Simulation summary

crystal, symmetry, case, theory, lowest optical phonon at the zone centre (negative if imaginary) [cm⁻¹]
tetragonal Ga₂ZnGeN₄, "I4̄, tetragonal", -, DFT-r2SCAN, 180.8
rhombohedral Fe₅Co₃, "R32, rhombohedral", -, DFT-PBEsol, 141.5
GaAl2Bi3, P3m1, -, PET-OMat-S (machine-learned potential), 21.05
BaMgPH, P63mc, -, PBEsol+D3(BJ)+SOC, 70.33
Sr2Ag2ZrS5, C2/m, -, DFT-PBEsol, 11.65
tetragonal Ti₃Ag₄, "I4/mmm, tetragonal", -, DFT-r2SCAN, 85.25
trigonal Mg₂Pd₃Sb, "P3̄m1, trigonal", "+2.4% biaxial strain in (0001), no Poisson relaxation", DFT-PBEsol, 56.82
rhombohedral TaW₄, "R3̄m, rhombohedral", +2% biaxial strain parallel to (112̄0), EAM (force field), 131.4